crystal & symmetry & system & method & result & measured \\
\hline
LiBF$_{4}$ & #152 & - & r²SCAN & mean electron mass 0.72 m_e & - \\
CaGeAs & P4/nmm & - & r²SCAN & absorption of a small sphere in water (400 to 700 nm) 19 μm²/μm³; absorption of a small sphere in water (700 to 1350 nm) 11 μm²/μm³ & - \\
ordered Hf$_{0.875}$Zr$_{0.125}$O$_{2}$ & #119 & 3d core orbital of zirconium, reference: zirconium, in space group 194 & r²SCAN & binding energy from the valence band top 179.55 eV; binding energy shift 0.75 eV; initial state part of the shift -1.35 eV; screening part of the shift 2.10 eV & - \\
Na2Cu4S3 & C2/m & - & HSE06 + SOC & undoped carriers of each sign (600 K) 2.2e+16 per cm³; undoped carriers of each sign (900 K) 5.9e+17 per cm³ & - \\
Hg3Te2I2 & C2/c & - & r2SCAN+rVV10 & calculated least direct gap with spin-orbit coupling 1.52 eV & band gap 2.1 eV (monoclinic) \\
Ti$_{5}$Ir$_{3}$ & #123 & - & r²SCAN & nearest neighbours (Ti–Ir) 2.67 Å & - \\
AlB2-type HfB$_{2}$ & #191 & uniaxially strained by +2% along [1-100], zero transverse strain & HSE06 & lowest optical phonon at the zone centre (negative if imaginary) 437.6 cm⁻¹ & - \\
NdNiGa$_{4}$ & #63 & - & r²SCAN & mean Bader basin volume (Nd) 19.5 Å³; mean Bader basin volume (Ni) 14.6 Å³; mean Bader basin volume (Ga) 17.8 Å³ & - \\
HfNi$_{3}$Pt$_{4}$ & #139 & - & r²SCAN & absorption of a small sphere in water (400 to 700 nm) 12 μm²/μm³; absorption of a small sphere in water (700 to 1350 nm) 4.0 μm²/μm³ & - \\
ZrGe & #216 & - & OFR2 & volume 28 Å³/atom & - \\
NaZnAsS$_{3}$ & #11 & - & r2SCAN+rVV10 & energy of formation -0.7 eV/atom & - \\
HgPbSe & #156 & constrained to the HgSnSe lattice & PBEsol & mean distance to the nearest neighbour 2.923 Å; mean distance from the Pb site to its 6 nearest neighbours 3.007 Å & - \\
Rb4TlBr5 & I4/m & - & r2SCAN+rVV10 & calculated least direct gap with spin-orbit coupling 3.70 eV & - \\
R32 Ni3S2(01-12) on P6222 NbGe2(10-10) & - & - & r2SCAN+rVV10 & work of separation 3.08 J/m²; shortest distance across 2.26 Å; contact potential 1.03 eV & - \\
BaW$_{2}$TeO$_{9}$ & #4 & interstitial H atom & r2SCAN with HSE06 band edges & unpaired electrons (charge +1) 0.00; unpaired electrons (charge 0) 1; unpaired electrons (charge -1) 0.00 & - \\
Fe(NH3)2C2O4 & C2/c & - & r2SCAN+U+rVV10 & mean spins with what they induce (Fe) 4 μB & - \\
TiFeP & #189 & Se-for-P substitution (next to 3 Fe and 6 Ti), site fraction 1/9 & r²SCAN & density of states within about 0.4 eV of the Fermi level 0.668 states/eV per atom & - \\
Fe$_{3}$PdP$_{4}$ & #6 & - & r²SCAN & volume 12 Å³/atom & - \\
La$_{8}$AuSn$_{2}$ & #12 & - & r²SCAN & states at Fermi level with spin-orbit coupling 1.01 per eV per atom & - \\
diamond cubic Si & Fd-3m & Sb on Si's site next to Sb on Si's site & r²SCAN & transition level above valence band (+2/+1) 0.56 eV & - \\
Pd$_{4}$Au$_{3}$Al & #139 & neutral vacant Pd site, 32-atom supercell, elemental reference states & r²SCAN & defect formation energy 1.1 eV & - \\
NaGaO$_{2}$ & #166 & - & r²SCAN & electrons per atom (filled shells, Ga 4s) 0.5; band centre from the valence band top (filled shells, Ga 4s) -4.93 eV; electrons per atom (filled shells, Ga 4p) 0.8; band centre from the valence band top (filled shells, Ga 4p) -2.90 eV; electrons per atom (filled shells, O 2p) 5.1; band centre from the valence band top (filled shells, O 2p) -1.72 eV & - \\
La3InSb & Fmmm & 121Sb Mössbauer spectrum & r2SCAN+rVV10 & isomer shift against InSb (Sb) 1.21 mm/s; quadrupole coupling (Sb) -2.26 mm/s; field gradient Vzz (Sb) 5.16 ×10²¹ V/m²; field gradient's asymmetry (Sb) 0.30 & - \\
NaS2 & I-42d & - & r²SCAN & distance to the next valence band 0.00 eV & - \\